Formula & Space group & Method & Result \\
\hline
KAgNi2F6 & #123 & r2SCAN+U & shear modulus 41 GPa; Young's modulus 107 GPa \\
Rb4Ca3Br10 & #139 & r2SCAN+rVV10 & shear modulus 9.6 GPa; Young's modulus 25.0 GPa; Poisson ratio 0.30; density 3.38 g/cm³; hydrostatic bulk modulus 20.7 GPa; universal anisotropy index 2.1 \\
Ni2AuIn & #123 & DFT (r2SCAN) & shear modulus 65.5 GPa; Young's modulus 173 GPa; Poisson ratio 0.32; density 12.4 g/cm³; hydrostatic bulk modulus 164 GPa; universal anisotropy index 0.77 \\
Mg3ZnIn & #12 & DFT (r2SCAN) & shear modulus 17.9 GPa; Young's modulus 47.7 GPa; Poisson ratio 0.33; density 4.06 g/cm³; hydrostatic bulk modulus 47.6 GPa; universal anisotropy index 1.0 \\